NaSbSe2 (Pmmn, orthorhombic) by PBE -> volume of the unit cell 210.4 Å³, number of atoms in the cell 8, volume per atom 26.30 Å³
ScTiZn2 (Fm-3m, cubic) by PBE -> volume of the unit cell 275.0 Å³, number of formula units Z 4, volume per atom 17.19 Å³
TiIrGe (F-43m, cubic) by PET-MAD-S 1.6 (machine-learned potential) -> volume of the unit cell 210.6 Å³, number of formula units Z 4, volume per atom 17.55 Å³
VMoSi4 (C2/m, monoclinic) by HSE06 -> volume of the unit cell (Z = 2) 154.2 Å³